Simulation summary

Crystal	Space group	System	Functional	Remark	Result
Rb2S2 (rubidium disulfide)	P-62m	substitutional phosphorus on the sulfur site, 4h (1/3, 2/3, z) site with z = 0.18	HSE	-	trap level Et − Ev (+1/0) 0.17 eV; trap depth Ec − Et (+1/0) 2.51 eV; trap level Et − Ev (0/−1) 1.88 eV; trap depth Ec − Et (0/−1) 0.80 eV
BaAgScSe3	P21/m	Ag vacancy	HSE	-	trap level Et − Ev (0/−1) 0.03 eV; trap depth Ec − Et (0/−1) 1.39 eV
hexagonal lanthanum oxide	P-3m1	substitutional zirconium on the lanthanum site complexed with a lanthanum vacancy	PBE0	the host may rearrange around Zr_La–v_La(+1); the host may rearrange around Zr_La–v_La(0)	trap level Et − Ev (+1/0) 1.16 eV
YP5O14 (yttrium pentaphosphate)	C2/c	substitutional chlorine on the oxygen site, site (0.08, 0.07, 0.09), multiplicity 8, Wyckoff letter f	r²SCAN with HSE06 band edges	-	trap level Et − Ev (+1/−1) 4.08 eV; trap depth Ec − Et (+1/−1) 3.42 eV
fergusonite LaNbO4	C2/c	O vacancy, site 8f at 0.15 0.29 0.66	r²SCAN with HSE06 band edges	further charges may be stable	trap level Et − Ev (+2/+1) 3.65 eV; trap depth Ec − Et (+2/+1) 1.72 eV; trap level Et − Ev (+1/0) 3.85 eV; trap depth Ec − Et (+1/0) 1.51 eV
a-Hf33.33O66.67	-	substitutional germanium on the hafnium site, site-averaged	r²SCAN	the same calculation in HSE06 failed its lab check; a learned potential made the glass	trap level Et − Ev (+1/0) 0.23 eV; trap level Et − Ev (0/−1) 3.08 eV; trap level Et − Ev (−1/−2) 2.11 eV; trap level Et − Ev (0/−2) 2.60 eV
Au3ScO6	P-1	substitutional chlorine on the oxygen site, Wyckoff position 2i (0.24, 0.69, 0.15)	r²SCAN with HSE06 band edges	-	trap level Et − Ev (+1/0) 1.72 eV; trap depth Ec − Et (+1/0) 0.82 eV; trap level Et − Ev (0/−1) 2.25 eV; trap depth Ec − Et (0/−1) 0.29 eV
AgGaS2	Pna21	Ag on Ga's site	r²SCAN with HSE06 band edges	-	trap level Et − Ev (−1/−2) 1.53 eV; trap depth Ec − Et (−1/−2) 0.85 eV
β-Si3N4	P63/m	C on Si's site next to Ge on Si's site	HSE	-	trap level Et − Ev (+1/0) 0.55 eV; trap depth Ec − Et (+1/0) 5.22 eV; trap level Et − Ev (0/−1) 4.13 eV; trap depth Ec − Et (0/−1) 1.64 eV; trap level Et − Ev (−1/−2) 4.18 eV; trap depth Ec − Et (−1/−2) 1.60 eV
Al4SiO8	C2/m	native aluminum interstitial	r²SCAN with HSE06 band edges	further charges may be stable	trap level Et − Ev (+3/+2) 4.32 eV; trap depth Ec − Et (+3/+2) 2.31 eV; trap level Et − Ev (+2/+1) 4.32 eV; trap depth Ec − Et (+2/+1) 2.31 eV; trap level Et − Ev (+1/0) 6.55 eV; trap depth Ec − Et (+1/0) 0.08 eV
Pb3ZrTi2O9	Cm	interstitial H	HSE	-	trap level Et − Ev (+1/−1) 3.14 eV; trap depth Ec − Et (+1/−1) 0.24 eV
amorphous Si2N2O	-	Si on N's site, mean over sites	r²SCAN	the same calculation in HSE06 failed its lab check in oxides; a learned potential made the glass	trap level Et − Ev (+2/+1) -0.18 eV; trap level Et − Ev (+1/0) 1.18 eV; trap level Et − Ev (0/−1) 1.37 eV; trap level Et − Ev (+1/−1) 1.27 eV
HfZrO4	Pc	Al on Zr's site next to Y on Hf's site, an ordered alloy	r²SCAN	-	trap level Et − Ev (0/−2) 0.62 eV
3C-silicon carbide	-	carbon-on-silicon antisite complexed with substitutional oxygen on the carbon site	r²SCAN	at or just beyond a band edge in HSE06	trap level Et − Ev (+1/0) 1.76 eV
Cu4Zr7S16	R3m	zirconium-on-copper antisite, 3a position with (x, y, z) = (0, 0, 0.29)	HSE	further charges may be stable	trap level Et − Ev (+3/+2) 1.02 eV; trap depth Ec − Et (+3/+2) 0.07 eV; trap level Et − Ev (+2/+1) 1.06 eV; trap depth Ec − Et (+2/+1) 0.03 eV; trap level Et − Ev (+1/0) 1.09 eV; trap depth Ec − Et (+1/0) 0.00 eV
NaYRuH6	F-43m	ruthenium-on-yttrium antisite	HSE	-	trap level Et − Ev (+2/+1) 0.91 eV; trap depth Ec − Et (+2/+1) 3.03 eV; trap level Et − Ev (+1/0) 1.38 eV; trap depth Ec − Et (+1/0) 2.57 eV; trap level Et − Ev (0/−1) 2.18 eV; trap depth Ec − Et (0/−1) 1.77 eV
Zn3TeSe2	Cc	native tellurium interstitial	r²SCAN+rVV10 with HSE06 band edges	-	trap level Et − Ev (+2/+1) 0.24 eV; trap depth Ec − Et (+2/+1) 2.04 eV
zinc-blende Si0.5Ge0.5	-	substitutional phosphorus on the germanium site complexed with substitutional phosphorus on the silicon site, ordered alloy structure	HSE	P_Ge–P_Si(+2) can rearrange into a lower defect; P_Ge–P_Si can rearrange into a lower defect	trap level Et − Ev (+2/+1) 0.31 eV; trap depth Ec − Et (+2/+1) 0.78 eV
MgGa2SiN4	I-42m	Ga on Mg's site	HSE	-	trap level Et − Ev (+1/0) 4.15 eV; trap depth Ec − Et (+1/0) 0.05 eV
As2SeS2	P2_1/c	selenium vacancy	HSE	further charges may be stable	trap level Et − Ev (+2/0) 0.77 eV; trap depth Ec − Et (+2/0) 1.02 eV; trap level Et − Ev (0/−1) 1.43 eV; trap depth Ec − Et (0/−1) 0.36 eV
CuBeGaSe3	Cm	copper-on-gallium antisite	HSE	further charges may be stable	trap level Et − Ev (−1/−2) 0.82 eV; trap depth Ec − Et (−1/−2) 0.97 eV
ordered Ge0.5Si0.5S2	I-4	substitutional aluminum on the silicon site	DD-RSH-CAM	further charges may be stable	trap level Et − Ev (+1/−1) 0.97 eV; trap depth Ec − Et (+1/−1) 3.37 eV
a-Si33.33O66.67	-	substitutional iridium on the silicon site, site-averaged	HSE	this method failed its lab check; a learned potential made the glass; HSE06 spreads holes too much in silica	trap level Et − Ev (+1/0) 1.81 eV; trap depth Ec − Et (+1/0) 5.68 eV; trap level Et − Ev (0/−1) 4.32 eV; trap depth Ec − Et (0/−1) 3.18 eV; trap level Et − Ev (−1/−2) 6.36 eV; trap depth Ec − Et (−1/−2) 1.13 eV
wurtzite-stannite Ag2HgSnSe4	-	substitutional strontium on the silver site	r²SCAN+rVV10 with HSE06 band edges	-	trap level Et − Ev (+1/0) 0.43 eV; trap depth Ec − Et (+1/0) 0.01 eV
Mg2AsN3	Cmc2_1	arsenic-on-magnesium antisite	HSE	further charges may be stable	trap level Et − Ev (+3/+1) 1.26 eV; trap depth Ec − Et (+3/+1) 2.84 eV; trap level Et − Ev (+1/−1) 3.14 eV; trap depth Ec − Et (+1/−1) 0.96 eV
BN	F-43m	Be on B's site next to a vacancy of N	PBE0	-	trap level Et − Ev (+2/+1) 1.40 eV; trap level Et − Ev (+1/0) 1.56 eV; trap level Et − Ev (0/−1) 5.57 eV
CsAgO	I4/mmm	substitutional barium on the cesium site	r²SCAN+rVV10 with HSE06 band edges	further charges may be stable	trap level Et − Ev (+1/0) 2.62 eV; trap depth Ec − Et (+1/0) 0.12 eV
chalcopyrite-type zinc silicon phosphide	-	silicon vacancy	r²SCAN with HSE06 band edges	further charges may be stable	trap level Et − Ev (+2/+1) 0.46 eV; trap depth Ec − Et (+2/+1) 1.52 eV; trap level Et − Ev (+1/0) 0.84 eV; trap depth Ec − Et (+1/0) 1.14 eV; trap level Et − Ev (0/−3) 1.76 eV; trap depth Ec − Et (0/−3) 0.23 eV
AgZn3InS5	P1	substitutional lithium on the zinc site, 1a position with (x, y, z) = (0.5, 0.34, 0.01)	HSE	further charges may be stable	trap level Et − Ev (0/−1) 0.12 eV; trap depth Ec − Et (0/−1) 2.29 eV
rock-salt yttrium nitride	-	substitutional magnesium on the yttrium site	HSE	-	trap level Et − Ev (0/−1) 0.00 eV; trap depth Ec − Et (0/−1) 1.10 eV
RbTiO(PO4) (rubidium titanyl phosphate)	Pna2_1	substitutional fluorine on the oxygen site, 4a position with (x, y, z) = (0.22, 0.55, 0.68)	r²SCAN with HSE06 band edges	-	trap level Et − Ev (+1/0) 3.96 eV; trap depth Ec − Et (+1/0) 0.83 eV
MgTa2O6 (magnesium tantalate)	Pbcn	native tantalum interstitial	HSE	further charges may be stable	trap level Et − Ev (+3/+2) 4.43 eV; trap depth Ec − Et (+3/+2) 1.33 eV